Computed values

U2OsC3 [Immm] was studied in r2SCAN meta-GGA, where its largest local moment equals 1.04 μB, its magnetization equals 0.00 T, its absolute value of the spin polarization at EF equals 0.0 % and its FM stabilisation energy against the most favourable competing order equals -24.2 meV per magnetic atom. Bi2CuO4 [C2/c, monoclinic] was studied in r2SCAN meta-GGA, where its largest local moment equals 0.62 μB, its magnetization equals 0.00 T and its FM stabilisation energy against the most favourable competing order equals -13 meV per magnetic atom. In experiments on Bi2CuO4 (P4/ncc), the ordered moment is 0.63 μB (for Cu, very low temperature). NaAgPdBr6 [R3, rhombohedral] was studied in HSE06 hybrid DFT, where its calculated minimum direct band gap equals 1.60 eV. Within r2SCAN meta-GGA, ordered Cs0.5Na0.5MnAs [P4/nmm, tetragonal] is found to have an average volume per atom of 25.0 Å^3/atom. Within r2SCAN meta-GGA, Pd2HgIn [Pm-3m, cubic] is found to have a mass density of 12.57 g/cm³, a formation energy with respect to competing phases of 35 meV atom⁻¹, a cohesive energy Ec of 3.17 eV per atom and a density of states at the Fermi level of 0.33 per eV per atom. Within GGA-PBE, Ge2C [Imm2, orthorhombic] is found to have an average DOS within approximately ±0.2 eV of the Fermi level of 0.071 states/eV per atom. Within r2SCAN meta-GGA, KCuZrSe3 [Cmmm, orthorhombic] is found to have an electron band mass of 0.53 m0. Within r2SCAN meta-GGA, ScPtBe [P63/mmc, hexagonal] is found to have a shear modulus of 29 GPa and an elastic modulus (E) of 80 GPa.